{"compound": "Hg4CdAs2I4", "space_group": "P21", "method": "r2SCAN+rVV10", "electron eff. mass (12° off the (100) normal) [m₀]": 0.15, "electron effective mass perpendicular to that direction [m₀]": 0.13}
{"compound": "RbKGeSe2S", "space_group": "C2/m", "method": "r2SCAN+rVV10", "effective mass of electrons along the crystallographic b axis [m₀]": 0.62, "electron effective mass at 16° from the normal to the ab plane [m₀]": 0.72, "effective mass of electrons at an angle of 16° to the crystallographic a axis [m₀]": 2.2}
{"compound": "KNaTeF6", "space_group": "P312", "method": "r²SCAN", "ab-plane effective electron mass [m₀]": 1.8, "me*[001] [m₀]": 1.7}
{"compound": "K3GeSe3", "space_group": "C2/m", "method": "r2SCAN+rVV10", "effective electron mass at 3° to the c direction [m₀]": 0.49, "effective mass of electrons along the crystallographic b axis [m₀]": 0.74, "electron eff. mass (3° off the (100) normal) [m₀]": 0.92}
{"compound": "In2AlCrTe6", "space_group": "C2/c", "method": "r2SCAN+rVV10", "electron effective mass at 2° from the normal to the ab plane [m₀]": 1.1, "effective mass of electrons at an angle of 2° to the crystallographic a axis [m₀]": 1.5, "effective mass of electrons along the crystallographic b axis [m₀]": 2.9}
{"compound": "YbZrSi2O7", "space_group": "C2", "method": "r²SCAN", "electron effective mass at 25° from the normal to the ab plane [m₀]": 2.1, "effective mass of electrons along the crystallographic b axis [m₀]": 2.6, "electron effective mass along a direction 5° from [10−1] [m₀]": 3.4}
{"compound": "C30H28O4S4", "space_group": "P-1", "method": "r2SCAN+rVV10", "effective electron mass along a direction 17° from [010] [m₀]": 2.7, "effective mass of electrons at an angle of 2° to the crystallographic a axis [m₀]": 5.0, "me* (⊥ ab) [m₀]": 19}
{"compound": "Mg6NiCoO8", "space_group": "P4/mmm", "method": "r2SCAN+U", "ab-plane effective electron mass [m₀]": 34}
{"compound": "Ac2SeS2", "space_group": "P-3m1", "method": "r2SCAN+rVV10", "ab-plane effective electron mass [m₀]": 0.69, "me*[001] [m₀]": 0.40}
{"compound": "Bi2Cu2O2SeS", "space_group": "P4mm", "method": "r²SCAN", "ab-plane effective electron mass [m₀]": 0.25, "me*[001] [m₀]": 2.6}
{"compound": "Pu(OH)2Cl", "space_group": "P21/m", "method": "r²SCAN", "effective mass of electrons along the crystallographic b axis [m₀]": 2.7, "me*[001] [m₀]": 12}
{"compound": "C8H24O12Si8", "space_group": "R-3", "method": "r2SCAN+rVV10", "ab-plane effective electron mass [m₀]": 0.58, "me*[001] [m₀]": 0.57}
{"compound": "NpS2Br2", "space_group": "C2/m", "method": "r2SCAN+rVV10", "electron effective mass along a direction 6° from [101] [m₀]": 14, "effective mass of electrons along the crystallographic b axis [m₀]": 18, "electron effective mass along a direction 7° from [10−1] [m₀]": 26}
{"compound": "Li3Sc3GeS8", "space_group": "R-3m", "method": "r²SCAN", "ab-plane effective electron mass [m₀]": 0.24, "me*[001] [m₀]": 0.75}
{"compound": "HgIn2SnI4", "space_group": "C2/m", "method": "r2SCAN+rVV10", "effective mass of electrons along the crystallographic b axis [m₀]": 0.28, "electron effective mass at 5° from the normal to the ab plane [m₀]": 0.31, "effective mass of electrons at an angle of 5° to the crystallographic a axis [m₀]": 0.33}
{"compound": "YBiCr2O6", "space_group": "R3", "method": "r2SCAN+U", "ab-plane effective electron mass [m₀]": 1.1, "me*[001] [m₀]": 0.33}